DFT results

GGA-PBEsol predicts that alpha-iron has a unit cell volume of 21.63 Å³ and a number of atoms in the cell of 2.

BEEF-vdW predicts that tin(IV) selenide in Pbca (remark: doubtful) has a unit cell volume (12 atoms) of 375.4 Å³.